With r2SCAN meta-GGA, we obtain for cubic Cd2Na (Fd-3m, No. 227) a cell volume of 581.8 Å³ and a number of formula units Z of 8.
With PET-OMAD-S (machine-learned potential), we obtain for hcp aluminum a unit-cell volume of 32.57 Å³ and a number of atoms in the cell of 2.
With r2SCAN meta-GGA, we obtain for trigonal Ca2Cl3MnP (P3m1, No. 156) a cell volume V (14 atoms) of 359.1 Å³.
Calculations on tetragonal AgCuHgSnTe4 (I-4, No. 82) with WC yield a unit cell volume (16 atoms) of 497.0 Å³ and a volume per atom of 31.06 Å³.
With r2SCAN meta-GGA, we obtain for 4H-tin(IV) sulfide a unit cell volume of 146.8 Å³, a number of formula units Z of 2 and a volume per atom of 24.46 Å³.
Calculations on tetragonal Al2AsCuSe2 (I-4m2, No. 119) with r²SCAN+rVV10 yield a unit cell volume of 261.7 Å³, a number of atoms in the cell of 12 and a volume per atom of 21.81 Å³.
Calculations on hexagonal K6P4Tc (P63mc, No. 186) with r²SCAN+rVV10 yield a unit cell volume (Z = 2) of 675.2 Å³.
With PET-OMAD-S+D3(BJ) (machine-learned potential), we obtain for orthorhombic Al3InN4 (Pmm2, No. 25) a cell volume V of 90.99 Å³ and a number of formula units Z of 1.